1. monoclinic CrSnO4 (No. 12): r²SCAN+U bulk modulus B_0 213 GPa
2. orthorhombic Pd5Ga2Al (No. 55): DFT (r2SCAN) mean Pd Bader volume 17.2 Å^3, mean Ga Bader volume 11.9 Å^3, mean Al Bader volume 5.8 Å^3
3. diamond(001) covered by Zr3Cu4Si2: r²SCAN with HSE06 band edges (remark: this method failed its lab check) barrier height Φ_Bn 4.10 eV, barrier height Φ_Bp 1.20 eV
4. stronadelphite (Sr5(PO4)3F), F–O antisite pair, charge: 0: DFT (r2SCAN) antisite pair formation energy (nearby sites) 3.21 eV
5. monoclinic KV4O8 (No. 12): r²SCAN+U magnetisation μ_0M 0.40 T
6. SnGe2TeSe2 (Cmc21): r²SCAN+rVV10 avg. Bader charge (Sn) 0.76 e, avg. Bader charge (Ge) 0.64 e, avg. Bader charge (Te) -0.58 e, avg. Bader charge (Se) -0.72 e
7. orthorhombic TaV (No. 63): DFT (r2SCAN) DOS(E_F) 0.70 per eV per atom
8. orthorhombic Cu3TiS2Te2 (No. 35): hybrid DFT (HSE06) mean density of states in a window of roughly ±0.2 eV centred on E_F 0.199 states/eV per atom
9. GaAl7N8 (Cm), interstitial H, in the growth that favours it most: r²SCAN with HSE06 band edges defect formation energy of the +1 charge state for E_F at the valence band edge -0.17 eV, defect formation energy of the 0 charge state for E_F at the valence band edge 3.63 eV, defect formation energy of the -1 charge state for E_F at the valence band edge 6.00 eV
10. SrMg9Ag3 (C2/m): DFT (r2SCAN) EFG V_zz (Sr) 0.93 ×10²¹ V/m², Sr quadrupolar asymmetry parameter η_Q 0.71, magnitude of the Sr quadrupole coupling constant 6.88 MHz, highest zero-field quadrupole resonance frequency of the Sr nuclei 1.10 MHz
11. rhombohedral Rb3SbTe3 (No. 160): DFT-PBEsol lowest ω_opt(Γ) (< 0 if imaginary) 34.58 cm^-1
12. tetragonal Pt2MnAl (No. 123): DFT (r2SCAN) avg. Bader charge (Pt) -1.56 e, avg. Bader charge (Mn) 0.93 e, avg. Bader charge (Al) 2.20 e
13. monoclinic GeAsTe3 (No. 11): r²SCAN+rVV10 avg. Bader charge (Ge) 0.43 e, avg. Bader charge (As) 0.18 e, avg. Bader charge (Te) -0.20 e
14. tetragonal HfZn2Al (No. 123): DFT (r2SCAN) Hf 5d PDOS at E_F (states/eV/Hf atom) 0.70, Zn 3d PDOS at E_F (states/eV/Zn atom) 0.011, Al 3p PDOS at E_F (states/eV/Al atom) 0.16
15. YHfCo2 (P4/mmm): DFT (r2SCAN) (remark: metallic, and in good metals electrons carry most of the heat) K/G 1.67, speed of longitudinal sound waves 4.68 km s⁻¹, transverse sound velocity 2.70 km s⁻¹, Debye sound velocity v_D 3.00 km s⁻¹, θ_D 344 K, κ_min 0.83 W/(m·K)
16. KAuNpTe3 (Cmcm): r²SCAN+rVV10 EFG V_zz (K) -0.122 ×10²¹ V/m², K quadrupolar asymmetry parameter η_Q 0.41, magnitude of the K quadrupole coupling constant 0.178 MHz, highest zero-field quadrupole resonance frequency of the K nuclei 0.091 MHz
17. YAcO2Se (P4mm): DFT (r2SCAN) Y-projected mean phonon frequency 192 cm^-1, Ac-projected mean phonon frequency 102 cm^-1, O-projected mean phonon frequency 378 cm^-1, Se-projected mean phonon frequency 124 cm^-1
18. monoclinic Pb3(PO4)2 (No. 15), (100) surface, terminated by half a plane of Pb over O, from the bulk band edges: hybrid DFT (HSE06) E_vac − E_VBM 6.13 eV
19. La4YIn5 (P4/mmm): DFT (r2SCAN) CIE L* 82, CIELAB a* -2, b* 1, chroma (C*_ab) 2
20. amorphous Zn80Hf20 oxide: r²SCAN+rVV10 (remark: a learned potential made the glass; this method failed its lab check; its conductivities tend to be low) Allen-Feldman thermal conductivity at 300 K 0.754 W/(m·K), thermal diffusivity D at T = 300 K 0.282 mm²/s
21. rhombohedral Ca2HgI4 (No. 166): HISS+SOC calculated energy gap 4.13 eV
22. orthorhombic Nd3RuO7 (No. 38): DFT (r2SCAN) EFG V_zz (Ru) 8.26 ×10²¹ V/m², Ru quadrupolar asymmetry parameter η_Q 0.07, magnitude of the Ru quadrupole coupling constant 91.8 MHz, highest zero-field quadrupole resonance frequency of the Ru nuclei 27.5 MHz
23. NaCl-type DySb, p-type conduction: r²SCAN+SOC (remark: The undoped crystal's own electrons and holes change the coefficient by 10 μV/K or more up to 10²¹ per cm³ at 300 K, up to 10²¹ at 600 K and up to 10²¹ at 900 K, and the second set's often at heavier doping and lower temperature too. Those values, of which some even have their sign reversed, hang on the overlap, and on giving electrons and holes the same relaxation time. r2SCAN can close a real gap. In the DFT code and without spin-orbit coupling, HSE06 gives these bands no gap) thermoelectric power (TEP) at 900 K with doping of 1e+18 per cubic centimetre -18 uV/K, thermoelectric power (TEP) at 900 K with doping of 1e+19 per cubic centimetre -18 uV/K, thermoelectric power (TEP) at 900 K with doping of 1e+20 per cubic centimetre -16 uV/K, thermoelectric power (TEP) at 900 K with doping of 1e+21 per cubic centimetre 10 uV/K
24. orthorhombic Nb3NiB7 (No. 63): DFT (r2SCAN) DOS(E_F) 0.33 per eV per atom
25. tetragonal Li2PdSi (No. 131): DFT (r2SCAN) volume per atom 12.9 Å³/atom
26. tetragonal BaAuZnGa2 (No. 119): DFT (r2SCAN) wavelength of the reflectance dip 400 nm, reflectivity at the bottom of the spectral dip 44 %
27. trigonal CsHgScF6 (No. 149): DFT (r2SCAN) effective mass of electrons in the (001) plane 0.87 mₑ, c-axis electron effective mass 1.5 mₑ
28. orthorhombic Y3Cu3Al2In (No. 38): DFT-PBEsol volume per atom 19.1 Å³/atom
29. Hf4CrZn3 (P4/mmm): r²SCAN+SOC magnetocrystalline anisotropy K -1.69 MJ/m³, magnetocrystalline anisotropy (MCA) -1.5 meV per magnetic atom, spin magnetisation 0.11 T
30. trigonal Ti6AuAs2 (No. 157), neutral Ti-on-As antisite defect (Ti(As)), 27 atoms per supercell: DFT (r2SCAN) average nearest-neighbor outward relaxation at the defect site 0.059 Å, max. displacement of host atoms 0.241 Å
31. monoclinic AlTeSe4 (No. 10): r²SCAN+rVV10 modulus of rigidity (G) 20.4 GPa, Young's modulus E 51.0 GPa, Poisson's ratio 0.25, calculated density 5.25 g/cm3, bulk modulus (K) 26.0 GPa, universal anisotropy index A^U 3.7
32. CaBiO2Cl (P21/m), at 300 K: DFT (r2SCAN) upper cut-off frequency enclosing 50% of the integrated spectral thermal conductivity κ(ω) 43 cm^-1, upper cut-off frequency enclosing 90% of the integrated spectral thermal conductivity κ(ω) 276 cm^-1